First-principles data

Rb2CaMgSb2 in Ima2, #46 / PBE0 (remark: doubtful: it includes the strain energy of another functional's geometry) / energy relative to the ordered P-4m2 structure: 2.824 meV per atom